tetragonal PbSnCdS3 [I4mm, #107] by PBEsol -> volume of the unit cell (12 atoms) 280.5 Å³
BAlN2 [R3m] by PBEsol -> volume of the unit cell (hexagonal axes) 195.8 Å³, number of formula units Z 6, volume per atom 8.159 Å³
monoclinic YBiO4 [P2/c, #13] by r²SCAN -> volume of the unit cell (Z = 2) 157.8 Å³, volume per atom 13.15 Å³
hexagonal MnHgO2 [P6_3/mmc, #194] by PBE+U -> volume of the unit cell 232.6 Å³, number of atoms in the cell 16
Ca2TiSnO6 [Fm-3m] by AM05 -> volume of the unit cell (40 atoms) 494.9 Å³
Rb3K4Mg8Ga8(NO)F48·H2O [P1] by r²SCAN -> volume of the unit cell 1075 Å³, number of formula units Z 1
hexagonal Mo3Ru4Pd [P-6m2, #187] by r²SCAN -> volume of the unit cell 115.0 Å³, number of formula units Z 1
orthorhombic Fe3CoPtNi7 [Pmm2, #25] by r²SCAN -> volume of the unit cell (12 atoms) 136.2 Å³, volume per atom 11.35 Å³
hexagonal YCr2Ni3 [P6/mmm, #191] by PBE -> volume of the unit cell (Z = 3) 265.0 Å³
hexagonal VMo3N4 [P-6m2, #187] by r²SCAN -> volume of the unit cell (Z = 1) 77.49 Å³
tetragonal CaAg2SnS4 [I-42m, #121] by HSE06 -> volume of the unit cell 414.5 Å³, number of formula units Z 2
tetragonal Sr2MgZn3Sn4 [P-4m2, #115] by r²SCAN -> volume of the unit cell 251.4 Å³, number of atoms in the cell 10, volume per atom 25.14 Å³
hexagonal BaPd [P6_3/mmc, #194] by PBEsol -> volume of the unit cell 118.6 Å³, number of formula units Z 2
monoclinic BaSrSi2O6 [P2_1, #4] by r²SCAN -> volume of the unit cell 302.4 Å³, number of formula units Z 2
Fe2CoNi2 [I4mm] by PBEsol -> volume of the unit cell (Z = 2) 107.3 Å³, volume per atom 10.73 Å³
alpha-LiFeO2-type lithium indium oxide by PBEsol+D3(BJ) -> volume of the unit cell 172.5 Å³, number of atoms in the cell 16, volume per atom 10.78 Å³